Simulation summary

SnNbTe4 (space group P-6m2) by rev-vdW-DF2 -> unit-cell volume 174.1 Å³, number of atoms in the cell 6
Y2LuF3Br6 (space group C2/m) by SCAN+rVV10 -> unit-cell volume 664.1 Å³, number of formula units Z 2
triclinic ordered Ta$_{0.5}$Nb$_{0.5}$P (space group P1) by PET-MAD-S 1.6+D3(BJ) (machine-learned potential) -> unit-cell volume 187.0 Å³, number of atoms in the cell 12
CoPt2NiGe4 (space group Pm) by DFT-PBEsol -> unit-cell volume 116.1 Å³, number of formula units Z 1
Au2Cu3NiIn2 (space group Amm2) by r2SCAN+rVV10 -> unit-cell volume 240.6 Å³, number of atoms in the cell 16, volume per atom 15.04 Å³
wurtzite CuCl (space group P63mc) by DFT-PBE -> unit-cell volume (4 atoms) 80.55 Å³
cubic RhPt$_7$ (space group Fm-3m) by DFT (r2SCAN) -> unit-cell volume 485.1 Å³, number of atoms in the cell 32
cubic SrPbGe$_2$O$_6$ (space group Fm-3m) by rVV10 -> unit-cell volume (40 atoms) 476.7 Å³
NiZn4Cu2 (space group I4/mmm) by DFT-PBEsol -> unit-cell volume 185.8 Å³, number of formula units Z 2
trigonal Cs$_3$RbCd$_2$H$_8$ (space group P-3m1) by DFT (r2SCAN) -> unit-cell volume 330.3 Å³, number of formula units Z 1
hexagonal LiAgF$_2$ (space group P6$_3$/mmc) by DFT-PBEsol -> unit-cell volume 85.99 Å³, number of formula units Z 2, volume per atom 10.75 Å³
orthorhombic Cu$_2$InBSe$_4$ (space group Ama2) by DFT (r2SCAN) -> unit-cell volume (32 atoms) 661.3 Å³
cubic Ta$_3$Al$_2$N (space group P4$_1$32) by DFT-PBEsol -> unit-cell volume 339.6 Å³, number of atoms in the cell 24
RuVO4 (space group P-421m) by SevenNet-l3i5 (machine-learned potential) (remark: doubtful: it relaxed to a cell whose proportions differ from the given one's by over 8%) -> unit-cell volume 127.6 Å³, number of atoms in the cell 12
WTaAl10 (space group P312) by SevenNet-l3i5 (machine-learned potential) -> unit-cell volume 188.5 Å³, number of formula units Z 1, volume per atom 15.71 Å³
CuPt-ordered In2PAs (space group R3m) by GFN1-xTB (tight binding) -> unit-cell volume (hexagonal axes) 326.8 Å³, number of atoms in the cell 12, volume per atom 27.24 Å³
AgHf7O16 (space group P1) by PBE0 -> unit-cell volume (Z = 1) 268.8 Å³
orthorhombic Ti$_2$AgB$_2$ (space group Cmmm) by hybrid DFT (HSE06) -> unit-cell volume 118.2 Å³, number of atoms in the cell 10
monoclinic LaTiAs$_2$ (space group P2/m) by r2SCAN+rVV10 -> unit-cell volume 274.4 Å³, number of formula units Z 3, volume per atom 22.87 Å³
monoclinic Cs$_2$Sn$_4$Cl$_5$Br$_5$ (space group Cm) by DFT-PBE -> unit-cell volume 1150 Å³, number of atoms in the cell 32
cubic NaMgSb (space group F-43m) by DFT (r2SCAN) -> unit-cell volume (12 atoms) 319.0 Å³
monoclinic NaHHf$_2$O$_5$ (space group Cm) by DFT-PBE -> unit-cell volume 234.4 Å³, number of atoms in the cell 18, volume per atom 13.02 Å³
rhombohedral Ag$_4$CaSb$_2$ (space group R-3m) by DFT-PBEsol -> unit-cell volume (hexagonal axes) 447.8 Å³, number of atoms in the cell 21
tetragonal Pt$_5$Zn (space group P4/mmm) by OFR2 -> unit-cell volume 88.58 Å³, number of formula units Z 1
1T-ZrSe$_2$ by r2SCAN+rVV10 -> unit-cell volume 76.83 Å³, number of atoms in the cell 3
orthorhombic CdZnSSe (space group Pmm2) by Stillinger-Weber (force field) -> unit-cell volume (4 atoms) 95.00 Å³
orthorhombic YTeCl (space group Pmmn) by r2SCAN+rVV10 -> unit-cell volume (6 atoms) 197.5 Å³
Sr2FePtSn6 (space group Amm2) by DFT-PBEsol -> unit-cell volume (20 atoms) 496.5 Å³, volume per atom 24.83 Å³
chalcopyrite CdGeAs$_2$ by DFT (r2SCAN) -> unit-cell volume (Z = 4) 405.0 Å³
ZrTl6 (space group Fm-3m) by DFT (LDA) -> unit-cell volume 732.8 Å³, number of formula units Z 4
KScZr2O6 (space group Pmm2) by DFT-PBE -> unit-cell volume (Z = 1) 145.1 Å³, volume per atom 14.51 Å³
orthorhombic ScNiAl$_2$ (space group Cmcm) by DFT (r2SCAN) -> unit-cell volume (Z = 4) 251.8 Å³, volume per atom 15.74 Å³